Compound & Method & Remark & Result \\
\hline
Fm-3m zirconia(110) covered by Fm-3m silver(111), coincidence cell 2 & r2SCAN+rVV10 & this method failed a lab check: work of separation & ideal work of separation 0.964 J m-2 \\
Fd-3m magnesium orthogermanate (110) covered by Fm-3m gold(110), coincidence cell 2 & r2SCAN+rVV10 & this method failed a lab check: work of separation & ideal work of separation 1.40 J m-2 \\
Fm-3m yttrium nitride (100) covered by F-43m beryllium telluride (100) & r2SCAN+rVV10 & - & ideal work of separation 1.58 J m-2; minimum atom–atom distance between film and substrate 1.60 Å; interface dipole potential step ΔV 2.80 eV \\
Fm-3m lead selenide (100) covered by Imm2 copper germanium telluride (010), coincidence cell 3 & r2SCAN+rVV10 & this method failed a lab check: work of separation & ideal work of separation 0.339 J m-2 \\
P-3m1 magnesium iodide (0001) covered by Fm-3m gold(111), coincidence cell 2 & r2SCAN+rVV10 & this method failed a lab check: work of separation & ideal work of separation 0.381 J m-2 \\
Cmcm tantalum(V) nitride (001) covered by Fm-3m sodium oxide (111) & r2SCAN+rVV10 & - & ideal work of separation 1.89 J m-2; minimum atom–atom distance between film and substrate 1.98 Å; interface dipole potential step ΔV -3.50 eV \\
I4/mcm Ta5Si3(110) on Fm-3m ZrN(100) & r2SCAN+rVV10 & - & ideal work of separation 2.64 J m-2; minimum atom–atom distance between film and substrate 2.14 Å; interfacial contact potential 2.00 eV \\
P-4m2 CdZnTe$_2$(100) [zincblende (110)] covered by P2$_1$2$_1$2$_1$ silver metagermanate (011) & r2SCAN+rVV10 & - & ideal work of separation 1.21 J m-2; minimum atom–atom distance between film and substrate 2.21 Å; interface dipole potential step ΔV 0.0946 eV \\
tungsten(110) bonded to ditantalum silicide (112) & r2SCAN+rVV10 & - & ideal work of separation 4.80 J m-2; work of adhesion W$_{ad}$ (at most 2γ_metal) 4.80 J m-2; equilibrium contact angle 77 deg; interfacial distance 2.11 Å \\
Fm-3m magnesium silicide (110) covered by Fd-3m MgRh$_2$O$_4$(110) & r2SCAN+rVV10 & - & ideal work of separation 4.09 J m-2; minimum atom–atom distance between film and substrate 1.72 Å; interface dipole potential step ΔV 0.90 eV \\
Fm-3m beryllium carbide (111) covered by P6$_3$/mmc Ti$_2$AlC(0001) & r2SCAN+rVV10 & this method failed a lab check: work of separation & ideal work of separation 3.66 J m-2 \\
Fm-3m aluminum(100) covered by P4/mmm SrNb$_4$O$_6$(001) & r2SCAN+rVV10 & - & ideal work of separation 1.15 J m-2; minimum atom–atom distance between film and substrate 1.94 Å; interfacial contact potential -1.24 eV \\